When AuSn (space group P2₁/m) is calculated with WC (remark: doubtful: it relaxed to a cell whose proportions differ from the given one's by over 8%), the volume of the unit cell (4 atoms) is 86.99 Å³.
When MoCu (space group Pnma) is calculated with DFT (r2SCAN), the unit cell volume (16 atoms) is 218.1 Å³.
We ran DFT (r2SCAN) on Sc4RuBi (space group C2/c) and found that its cell volume V is 567.6 Å³ and its number of formula units Z is 4.
When SrMn2As2 (space group P-3m1) is calculated with SCAN, the volume of the conventional unit cell is 113.8 Å³, the number of atoms in the cell is 5 and the volume per atom is 22.76 Å³.
We ran r2SCAN+D4 on elemental selenium (space group P3̄m1) and found that its unit cell volume (3 atoms) is 72.36 Å³.
When wolframite-type gallium orthoniobate is calculated with SevenNet-l3i5 (machine-learned potential), the unit cell volume is 133.1 Å³, the number of formula units Z is 2 and the volume per atom is 11.09 Å³.
When Al₃BAs₄ (space group R3m) is calculated with DFT-PBEsol, the conventional cell volume (hexagonal axes, Z = 3) is 494.7 Å³.
We ran DFT (r2SCAN) on Ba₄Tl₃InAs₄ (space group Cm) and found that its volume of the unit cell (Z = 2) is 817.7 Å³.
When rutile WO2 (space group P42/mnm) is calculated with rMS-RPBEl, the unit-cell volume (6 atoms) is 67.27 Å³.
When ZnTe (space group P63mc) is calculated with DFT (LDA), the unit-cell volume is 335.5 Å³ and the number of formula units Z is 6.
When LuScH₄F₂ (space group I4/mmm) is calculated with DFT-PBEsol, the unit cell volume is 261.2 Å³ and the number of atoms in the cell is 16.
We ran SevenNet-0 (machine-learned potential) on In3Al2PAs4 (space group Imm2) and found that its volume of the conventional unit cell (20 atoms) is 527.1 Å³.
When antiperovskite Ca₃SnO (space group Pm3̄m) is calculated with DFT (r2SCAN), the unit cell volume (5 atoms) is 112.5 Å³.
We ran PET-OMAD-S (machine-learned potential) on VTa₄HfC₆ (space group P3̄m1) and found that its unit cell volume (Z = 1) is 129.2 Å³ and its volume per atom is 10.76 Å³.
When Sc₁₂Cu₆Ag (space group Im3̄) is calculated with DFT (r2SCAN), the volume of the unit cell (38 atoms) is 750.1 Å³.
We ran r2SCAN+D3(BJ) on Zr₄N₄BrClI₂ (space group C2) and found that its unit cell volume is 554.7 Å³ and its number of formula units Z is 2.
When SnGe₇Si₄ (space group P3m1) is calculated with r2SCAN+rVV10, the unit cell volume is 270.8 Å³ and the number of atoms in the cell is 12.
We ran BEEF-vdW on Fe₃PdB₂ (space group Fmm2) and found that its cell volume V (Z = 4) is 240.1 Å³.
When NaHO (space group P4/nmm) is calculated with rev-vdW-DF2, the unit cell volume is 64.77 Å³, the number of formula units Z is 2 and the volume per atom is 10.80 Å³.
When In₂TeS (space group Ima2) is calculated with DFT (r2SCAN), the unit cell volume (16 atoms) is 477.4 Å³ and the volume per atom is 29.84 Å³.
When LaRu₂P₂ (space group I4/mmm) is calculated with DFT-PBE, the volume of the unit cell is 178.3 Å³ and the number of formula units Z is 2.
When In₂AlNAs₂ (space group P3m1) is calculated with DFT (LDA), the cell volume V is 128.1 Å³, the number of formula units Z is 1 and the volume per atom is 21.35 Å³.
When Ca₄Pd₃C₁₂ (space group P3̄m1) is calculated with DFT (r2SCAN), the volume of the unit cell (19 atoms) is 263.1 Å³.
We ran r2SCAN+rVV10 on MgSnTe₂ (space group P3m1) and found that its cell volume V is 134.9 Å³ and its number of formula units Z is 1.
We ran SevenNet-l3i5+D3(BJ) (machine-learned potential) on Ba₂TiSnO₆ (space group P4/mmm) and found that its cell volume V (Z = 1) is 136.3 Å³.
When AlGa₂As₃ (space group P3m1) is calculated with PET-OMAD-S (machine-learned potential), the cell volume (Z = 1) is 136.7 Å³.
We ran DFT (r2SCAN) on hafnium zirconate (space group I4̄m2) and found that its unit cell volume is 169.2 Å³ and its number of atoms in the cell is 12.
When NaPbInTe₃ (space group P2₁/m) is calculated with r2SCAN+rVV10, the unit cell volume is 448.1 Å³, the number of atoms in the cell is 12 and the volume per atom is 37.34 Å³.
We ran DFT-PBE on InGaNAs (space group P3m1) and found that its cell volume V is 78.89 Å³ and its number of atoms in the cell is 4.
When Ta₅Cr₄Mo (space group P4/mmm) is calculated with DFT (r2SCAN), the volume of the unit cell is 150.6 Å³ and the number of formula units Z is 1.
When K₄Ce₃ThSe₈ (space group R3̄m) is calculated with r2SCAN+rVV10, the unit cell volume (hexagonal axes, 48 atoms) is 1482 Å³.
We ran HISS on PdPt₃Si₈ (space group C2/m) and found that its unit cell volume (Z = 2) is 373.5 Å³.